## rhombohedral Se₂Te in R-3m
r2SCAN+rVV10 results
electron DOS mass m_de: 0.17 mₑ
N_c at 300 K: 1.8e+18 per cm³
energy difference between the first and second conduction bands: 0.94 eV
valence-band hole effective mass: 0.58 mₑ
hole DOS effective mass: 2.2 mₑ
effective valence band density of states (300 K): 8.2e+19 per cm³

## hexagonal GST-225
r2SCAN+rVV10 results
electron DOS mass m_de: 0.92 mₑ
N_c at 300 K: 2.2e+19 per cm³
energy difference between the first and second conduction bands: 0.00 eV
valence-band hole effective mass: 0.087 mₑ
hole DOS effective mass: 0.12 mₑ
effective valence band density of states (300 K): 9.9e+17 per cm³

## NaCrSnF6 in P-31c
r2SCAN+U results
electron DOS mass m_de: 4.2 mₑ
N_c at 300 K: 2.1e+20 per cm³
CB1–CB2 separation within the CBM spin channel: 0.08 eV
energy separation to the opposite-spin conduction band minimum: 0.89 eV
valence-band hole effective mass: 1.7 mₑ
hole DOS effective mass: 1.7 mₑ

## MgGeF6·6H2O in P21/c
r2SCAN+rVV10 results
electron DOS mass m_de: 0.63 mₑ
N_c at 300 K: 1.3e+19 per cm³
energy difference between the first and second conduction bands: 1.08 eV
valence-band hole effective mass: 19 mₑ
hole DOS effective mass: 14 mₑ
effective valence band density of states (300 K): 1.4e+21 per cm³

## Cs2Na3TlO4 in P21/c
r2SCAN results
electron DOS mass m_de: 0.43 mₑ
N_c at 300 K: 7e+18 per cm³
energy difference between the first and second conduction bands: 0.77 eV
valence-band hole effective mass: 5.1 mₑ
hole DOS effective mass: 9.5 mₑ
effective valence band density of states (300 K): 7.3e+20 per cm³

## tetragonal copper tungsten telluride (Cu₂WTe₄) in P-42m
r2SCAN+rVV10 results
electron DOS mass m_de: 1.7 mₑ
N_c at 300 K: 5.5e+19 per cm³
energy difference between the first and second conduction bands: 0.53 eV
valence-band hole effective mass: 0.61 mₑ
hole DOS effective mass: 1.0 mₑ
effective valence band density of states (300 K): 2.7e+19 per cm³

## monoclinic thallium cerium scandium sulfide (Tl₃CeSc₂S₆) in C2/m
r2SCAN+rVV10 results
electron DOS mass m_de: 1.3 mₑ
N_c at 300 K: 3.9e+19 per cm³
CB1–CB2 separation within the CBM spin channel: 0.13 eV
energy separation to the opposite-spin conduction band minimum: 0.03 eV
hole DOS effective mass: 18 mₑ
effective valence band density of states (300 K): 2e+21 per cm³

## rhombohedral ordered Hg₀.₅Cd₀.₅Se₀.₅S₀.₅ in R3m
r2SCAN+rVV10 results
electron DOS mass m_de: 0.036 mₑ
N_c at 300 K: 1.7e+17 per cm³
energy difference between the first and second conduction bands: 1.98 eV
valence-band hole effective mass: 0.61 mₑ
hole DOS effective mass: 1.4 mₑ
effective valence band density of states (300 K): 4e+19 per cm³